DFT results

[HSE06+SOC] y-Y2Si2O7, holes (remark: The holes are so heavy that they may hop rather than move in bands, which the calculation assumes): maximum PF/τ at 300 K = 9.7 ×10¹⁰ W/(m K² s), maximum PF/τ at 600 K = 14 ×10¹⁰ W/(m K² s), maximum PF/τ at 900 K = 16 ×10¹⁰ W/(m K² s)
[DFT-r2SCAN] orthorhombic LaY5Al6 in No. 71: C11 = 132 GPa, C13 = 3.3 GPa, C22 = 79.6 GPa, C23 = 50.5 GPa, C33 = 133 GPa
[r2SCAN+SOC] monoclinic C10H8I2N2Zn in No. 15: VB spin splitting = 0.00 meV, VB spin-splitting coefficient α = 0.00 eV Å, spin splitting of the conduction band = 0.00 meV, spin-splitting strength α in the conduction band = 0.00 eV Å
[r2SCAN+rVV10] orthorhombic SnS in No. 63, (021) surface plane, Sn-terminated, with S beneath: azimuthally averaged tensile surface stress = 0.1 N/m
[DFT-r2SCAN] orthorhombic Ca4InGeN2 in No. 38: 4p orbital population per Ge atom (occupied states) = 3.2, occupied Ge 4p band center relative to the Fermi level = -1.93 eV, 2p orbital population per N atom (occupied states) = 4.8, occupied N 2p band center relative to the Fermi level = -1.28 eV
[DFT-r2SCAN] Se replacing Si at the interface between Si(110) and SiO2, graded interface structure, 1.59×10¹⁴ per cm² (remark: another sort of site lies lower; energies inside the oxide are probably several eV too high; a lone dopant may differ; an idealized interface; this method failed its lab check): relative energy (Si site in bulk-like SiO2 vs. main interface site) = 7.98 eV, relative energy (O site in bulk-like SiO2 vs. main interface site) = -0.95 eV
[DFT-r2SCAN] monoclinic LaY3S6 in No. 11: ⟨ħω_LO⟩ = 39 meV
[DFT-HSE06] non-crystalline La20Al20O60 (at.%), interstitial Ag, mean over sites (remark: this method failed its lab check; a learned potential made the glass): (+2/+1) defect level above the top of the valence band = 0.85 eV, (+2/+1) defect level below the bottom of the conduction band = 4.41 eV, (+1/0) defect level above the top of the valence band = 4.10 eV, (+1/0) defect level below the bottom of the conduction band = 1.17 eV
[DFT-HSE06] zinc-blende CdS in F-43m: κL along a at 300 K (HSE06, BTE) = 18.84 W/(m·K), κph,b (300 K, HSE06 BTE) = 18.84 W/(m·K), κL,c (300 K, BTE, HSE06) = 18.84 W/(m·K), phonon mean free path at which the normalized cumulative κL reaches 0.5 (BTE with HSE06, T = 300 K) = 231.2 nm, directionally averaged lattice thermal conductivity κL of the isotopically pure crystal at 300 K from the HSE06 phonon BTE = 19.88 W/(m·K), Γ_4ph/Γ_total of heat-carrying phonons (HSE06, 300 K) = 29.4 %; vs observed: CdS (P63mc): thermal conductivity = 20 W/(m K) (along c, 300 K); CdS (greenockite, P63mc): thermal conductivity = 14 W/(m K) (in the basal plane)
[DFT-r2SCAN] monoclinic Fe3Ir8 in No. 12: net magnetization = 0.29 μB/atom
[DFT-r2SCAN] tetragonal RuSb2O6 in No. 136: C11 = 239 GPa, C12 = 184 GPa, C13 = 120 GPa, C33 = 398 GPa, C44 = 88.1 GPa, C66 = 191 GPa
[DFT-r2SCAN] trigonal KOsTeO6 in No. 149: basal-plane hole effective mass = 3.1 m0